DFT results

r2SCAN run on Nd-Ga compound Nd3Ga (Pm-3m, No. 221) finished: stiffness coefficient c11 = 70.7 GPa, stiffness coefficient c12 = 33.1 GPa, stiffness coefficient c44 = 24.2 GPa
r2SCAN run on Sr2CuAl2 (Immm) finished: stiffness coefficient c44 = 16.8 GPa, stiffness coefficient c55 = 15.1 GPa, stiffness coefficient c66 = 36.5 GPa
r2SCAN run on LaMg2Ga4 (Immm) finished: stiffness coefficient c44 = 20.9 GPa, stiffness coefficient c55 = 38.5 GPa, stiffness coefficient c66 = 39.0 GPa
r²SCAN+rVV10 run on BaSnSb2 (I4/mcm) finished: stiffness coefficient c11 = 59.9 GPa, stiffness coefficient c12 = 25.6 GPa, stiffness coefficient c13 = 20.2 GPa, stiffness coefficient c33 = 75.9 GPa, stiffness coefficient c44 = 20.3 GPa, stiffness coefficient c66 = 23.2 GPa
r2SCAN run on Ta-W-Ru compound Ta6W5Ru (Immm, No. 71) finished: stiffness coefficient c11 = 394 GPa, stiffness coefficient c12 = 181 GPa, stiffness coefficient c13 = 213 GPa, stiffness coefficient c22 = 423 GPa, stiffness coefficient c23 = 184 GPa, stiffness coefficient c33 = 396 GPa
r²SCAN+rVV10 run on MgMoO4 (C2/c) finished: stiffness coefficient c11 = 228 GPa, stiffness coefficient c12 = 34.9 GPa, stiffness coefficient c13 = 84.6 GPa, stiffness coefficient c22 = 43.7 GPa, stiffness coefficient c23 = 19.0 GPa, stiffness coefficient c33 = 223 GPa
r2SCAN run on Zr-Mn-In compound Zr4Mn2In5 (P2/m, No. 10) finished: stiffness coefficient c11 = 152 GPa, stiffness coefficient c12 = 54.3 GPa, stiffness coefficient c13 = 57.6 GPa, stiffness coefficient c22 = 134 GPa, stiffness coefficient c23 = 60.4 GPa, stiffness coefficient c33 = 158 GPa
r2SCAN run on Sc3SnN (Pm-3m) finished: stiffness coefficient c11 = 225 GPa, stiffness coefficient c12 = 61.6 GPa, stiffness coefficient c44 = 84.1 GPa
r²SCAN+rVV10 run on ZrInSb (P4/nmm) finished: stiffness coefficient c11 = 127 GPa, stiffness coefficient c12 = 53.1 GPa, stiffness coefficient c13 = 18.5 GPa, stiffness coefficient c33 = 115 GPa, stiffness coefficient c44 = 21.1 GPa, stiffness coefficient c66 = 83.9 GPa
r2SCAN run on Y-Ni-Ga compound Y2Ni2Ga (C2/c, No. 15) finished: stiffness coefficient c46 = 2.3 GPa
r²SCAN+U run on potassium vanadium oxide K3V3O8 (P-3m1, No. 164) finished: stiffness coefficient c11 = 151 GPa, stiffness coefficient c12 = 47.2 GPa, stiffness coefficient c13 = 15.8 GPa, stiffness coefficient c33 = 102 GPa, stiffness coefficient c44 = 20.5 GPa, stiffness coefficient c14 = -4.2 GPa
r2SCAN run on La3Pd7Ag2 (R-3m) finished: stiffness coefficient c11 = 169 GPa, stiffness coefficient c12 = 100 GPa, stiffness coefficient c13 = 79.4 GPa, stiffness coefficient c33 = 181 GPa, stiffness coefficient c44 = 22.0 GPa, stiffness coefficient c14 = 10.9 GPa
r2SCAN run on Sc(HPO4)(H2PO4)·H2O (P21/c, No. 14) finished: stiffness coefficient c46 = -0.2 GPa
r2SCAN run on Hf2MoCu (Fm-3m) finished: stiffness coefficient c11 = 226 GPa, stiffness coefficient c12 = 120 GPa, stiffness coefficient c44 = 74.1 GPa
r2SCAN run on HfZrNiSi2 (C2/m) finished: stiffness coefficient c44 = 110 GPa, stiffness coefficient c55 = 103 GPa, stiffness coefficient c66 = 107 GPa, stiffness coefficient c15 = -11.0 GPa, stiffness coefficient c25 = 11.6 GPa, stiffness coefficient c35 = 9.5 GPa
r2SCAN run on PTeTi2 (R3m, No. 160) finished: stiffness coefficient c11 = 190 GPa, stiffness coefficient c12 = 52.5 GPa, stiffness coefficient c13 = 73.2 GPa, stiffness coefficient c33 = 195 GPa, stiffness coefficient c44 = 72.9 GPa, stiffness coefficient c14 = -14.3 GPa
r2SCAN run on Ca-Mg-In compound Ca3Mg7In4 (C2/m, No. 12) finished: stiffness coefficient c46 = -0.6 GPa
r²SCAN+rVV10 run on Se4SnTe (P2/m, No. 10) finished: stiffness coefficient c46 = -3.4 GPa
r2SCAN run on Ba-La-Sn compound Ba2La3Sn4 (P21/c, No. 14) finished: stiffness coefficient c44 = 25.7 GPa, stiffness coefficient c55 = 27.1 GPa, stiffness coefficient c66 = 34.3 GPa, stiffness coefficient c15 = -2.9 GPa, stiffness coefficient c25 = -0.4 GPa, stiffness coefficient c35 = -1.9 GPa
r2SCAN run on ScPdAl (Pnma) finished: stiffness coefficient c11 = 144 GPa, stiffness coefficient c12 = 82.5 GPa, stiffness coefficient c13 = 92.9 GPa, stiffness coefficient c22 = 190 GPa, stiffness coefficient c23 = 98.8 GPa, stiffness coefficient c33 = 176 GPa
r2SCAN run on calcium magnesium oxide CaMgO2 (Pnma, No. 62) finished: stiffness coefficient c44 = 52.0 GPa, stiffness coefficient c55 = 66.8 GPa, stiffness coefficient c66 = 66.9 GPa
r²SCAN+rVV10 run on ZrBr2 (P-1) finished: stiffness coefficient c11 = 48.6 GPa, stiffness coefficient c12 = 14.1 GPa, stiffness coefficient c13 = 13.0 GPa, stiffness coefficient c22 = 65.3 GPa, stiffness coefficient c23 = 12.3 GPa, stiffness coefficient c33 = 58.2 GPa
r²SCAN+rVV10 run on C10H22O2Sn (P-1, No. 2) finished: stiffness coefficient c44 = 8.1 GPa, stiffness coefficient c55 = 6.0 GPa, stiffness coefficient c66 = 3.5 GPa, stiffness coefficient c14 = 1.4 GPa, stiffness coefficient c15 = 0.0 GPa, stiffness coefficient c16 = 0.7 GPa
r2SCAN run on Ag2P3 (C2/m) finished: stiffness coefficient c46 = 2.9 GPa
r2SCAN run on Li2SeO4·H2O (P21, No. 4) finished: stiffness coefficient c46 = -1.9 GPa
r²SCAN+U run on FeVO3 (P21/c) finished: stiffness coefficient c46 = -0.3 GPa
r2SCAN run on silver zinc fluoride Ag2ZnF8 (P21/c, No. 14) finished: stiffness coefficient c11 = 70.0 GPa, stiffness coefficient c12 = 15.5 GPa, stiffness coefficient c13 = 31.7 GPa, stiffness coefficient c22 = 44.4 GPa, stiffness coefficient c23 = 18.7 GPa, stiffness coefficient c33 = 76.0 GPa
r2SCAN run on Mg2N8Si5 (Cc, No. 9) finished: stiffness coefficient c46 = -2.3 GPa
r²SCAN+rVV10 run on Ag2SbTe5 (P-1, No. 2) finished: stiffness coefficient c11 = 105 GPa, stiffness coefficient c12 = 32.3 GPa, stiffness coefficient c13 = 32.0 GPa, stiffness coefficient c22 = 104 GPa, stiffness coefficient c23 = 27.5 GPa, stiffness coefficient c33 = 107 GPa
r²SCAN+rVV10 run on CuFSe (C2/m, No. 12) finished: stiffness coefficient c11 = 63.5 GPa, stiffness coefficient c12 = 27.4 GPa, stiffness coefficient c13 = 31.9 GPa, stiffness coefficient c22 = 97.6 GPa, stiffness coefficient c23 = 24.4 GPa, stiffness coefficient c33 = 42.8 GPa
r2SCAN run on C2Cr3Ge (P63/mmc, No. 194) finished: stiffness coefficient c11 = 279 GPa, stiffness coefficient c12 = 91.3 GPa, stiffness coefficient c13 = 88.1 GPa, stiffness coefficient c33 = 268 GPa, stiffness coefficient c44 = 86.2 GPa
r2SCAN run on Ta2Ru6C (Fm-3m) finished: stiffness coefficient c11 = 474 GPa, stiffness coefficient c12 = 229 GPa, stiffness coefficient c44 = 206 GPa